According to GGA-PBE, Au in Fm-3m has a cell volume V of 71.50 Å³, a number of atoms in the cell of 4 and a volume per atom of 17.87 Å³.
At the GGA-PBEsol level, VNi2Al3 in P4/mmm shows a unit-cell volume of 75.10 Å³ and a number of atoms in the cell of 6.
At the MACE-MPA-0 (machine-learned potential) level, W5Ti3 in Pm shows a cell volume V of 129.3 Å³ and a number of formula units Z of 1.
According to r²SCAN+rVV10, Sb4Se3Te3 in P2/m has a unit cell volume of 301.2 Å³ and a number of formula units Z of 1.
At the HSE level, Sn4SiGe5 in Cm shows a unit cell volume of 541.0 Å³ and a number of formula units Z of 2.
At the GGA-PBEsol level, Tl2Al2Se3S in Pm shows a conventional cell volume of 236.0 Å³, a number of formula units Z of 1 and a volume per atom of 29.50 Å³.
According to HSE, K2ZnGeCl6 in R3 (remark: doubtful: two programs disagree under PBEsol) has a cell volume V (hexagonal axes, 30 atoms) of 1024 Å³.
At the GGA-PBEsol level, HfGeO4 (hafnium germanate) in I4_1/a shows a volume of the conventional unit cell of 244.8 Å³, a number of formula units Z of 4 and a volume per atom of 10.20 Å³.
At the r²SCAN level, Cr8Ni3Zn in C2/m shows a unit cell volume of 591.8 Å³ and a number of atoms in the cell of 48.
At the r²SCAN level, ferroelectric orthorhombic zirconia shows a cell volume V of 136.7 Å³ and a number of atoms in the cell of 12.
According to B3LYP, Ba16AcSn15O47F in P1 has a unit-cell volume of 1194 Å³ and a number of atoms in the cell of 80.
According to r²SCAN, WMo in Cmmm has a volume of the conventional unit cell of 189.4 Å³ and a number of formula units Z of 6.
At the PET-OMat-S (machine-learned potential) level, Nb2CoNi2Si4 in P3m1 shows a volume of the conventional unit cell (9 atoms) of 132.4 Å³.
At the GGA-PBEsol level, ordered TaCuSiAs0.5P0.5 in P4mm shows a volume of the unit cell of 113.8 Å³ and a number of atoms in the cell of 8.
According to r²SCAN, MnTe (manganese telluride) in I-4m2 has a cell volume V of 125.7 Å³, a number of formula units Z of 2 and a volume per atom of 31.43 Å³.
At the PET-OMat-S (machine-learned potential) level, Ti3Cr2C2N3 in I4mm shows a unit cell volume (20 atoms) of 189.1 Å³.
At the r²SCAN level, Rb3CePu2O9 in Cm shows a cell volume (30 atoms) of 497.4 Å³.
At the HSE level, BaTiAs2O8 in P-3m1 shows a volume of the unit cell of 184.9 Å³, a number of atoms in the cell of 12 and a volume per atom of 15.41 Å³.
According to GGA-PBEsol, Co21Ge2C6 in Fm-3m has a unit cell volume of 1058 Å³ and a number of atoms in the cell of 116.
At the r²SCAN level, CsCl-type RhIn in Pm-3m shows a volume of the unit cell of 33.06 Å³, a number of formula units Z of 1 and a volume per atom of 16.53 Å³.
At the PET-OMat-S (machine-learned potential) level, YCuC in P42/mmc shows a volume of the conventional unit cell of 95.55 Å³, a number of formula units Z of 2 and a volume per atom of 15.93 Å³.
According to r²SCAN, Li2CrO4 (lithium chromate) in Cmcm has a cell volume V (Z = 4) of 298.4 Å³.
According to r²SCAN, CdZn4S2Se3 in Imm2 has a unit cell volume of 450.7 Å³ and a number of formula units Z of 2.
At the SG4 level, kesterite copper zinc germanium selenide shows a unit cell volume (16 atoms) of 341.9 Å³.
At the r²SCAN level, RhSi in P21/c shows a unit cell volume of 105.6 Å³ and a number of atoms in the cell of 8.
At the r²SCAN level, Na3SbO4 (sodium orthoantimonate) in I-43m shows a cell volume (Z = 2) of 212.6 Å³.
At the r²SCAN level, Y2GeSe in R-3m shows a volume of the conventional unit cell (hexagonal axes) of 301.4 Å³ and a number of formula units Z of 3.
According to PET-OMat-S+D3(BJ) (machine-learned potential), Bi3SbSeTe5 in Pm has a unit cell volume (Z = 1) of 324.1 Å³ and a volume per atom of 32.41 Å³.
At the GFN1-xTB (tight binding) level, GaAs (gallium arsenide) in P6_3/mmc (remark: doubtful: it relaxed to a cell whose proportions differ from the given one's by over 8%) shows a unit-cell volume (Z = 2) of 124.5 Å³.
At the MACE-MPA-0 (machine-learned potential) level, Ru3Ni2Al5 in P2/m shows a volume of the unit cell of 130.4 Å³, a number of formula units Z of 1 and a volume per atom of 13.04 Å³.
According to GGA-PBE, CsPbI3 (cesium lead iodide) in Amm2 (remark: doubtful) has a volume of the conventional unit cell of 1018 Å³, a number of atoms in the cell of 20 and a volume per atom of 50.91 Å³.
According to r²SCAN+D3(BJ), La6Sn3O2 in I4/mmm has a cell volume (22 atoms) of 634.5 Å³ and a volume per atom of 28.84 Å³.